SevenNet-l3i5 (machine-learned potential) gives tetragonal VZrAs in No. 139 a lowest q = 0 optical phonon frequency ν_opt (minus sign if imaginary) of 111.7 cm^-1. PBEsol gives monoclinic CdZnMg4S6 in No. 12 (under 20 GPa) a lowest q = 0 optical phonon frequency ν_opt (minus sign if imaginary) of 87.62 cm^-1, a mean clamped-ion dielectric constant of 6.721 and a long-wavelength refractive index n∞ averaged over polarisation directions of 2.592.